[r²SCAN+rVV10] hexagonal BN (0001) on a cubic TaN (100) substrate, which rearranged (remark: this method missed its lab check): static permittivity of the film's bulk crystal along the normal = 3.34, electronic permittivity of the film's bulk crystal along the normal = 2.77
[r²SCAN+rVV10] monoclinic Al₂O₃ (100) on an IrO₂ (101) substrate (remark: this method missed its lab check): static permittivity of the film's bulk crystal along the normal = 8.03, electronic permittivity of the film's bulk crystal along the normal = 3.01
[r²SCAN+rVV10] La₂Si₂O₇ (001) on a Ru (101̄0) substrate (remark: this method missed its lab check): static permittivity of the film's bulk crystal along the normal = 10.7, electronic permittivity of the film's bulk crystal along the normal = 3.27
[r²SCAN+rVV10] triclinic HfZrO₄ (101) on an Ag (110) substrate (remark: this method missed its lab check): static permittivity of the film's bulk crystal along the normal = 17.3, electronic permittivity of the film's bulk crystal along the normal = 4.57
[r²SCAN+rVV10] SiO₂ (100) [I4̄2d] on an Al (100) substrate (remark: this method missed its lab check): static permittivity of the film's bulk crystal along the normal = 3.75, electronic permittivity of the film's bulk crystal along the normal = 2.20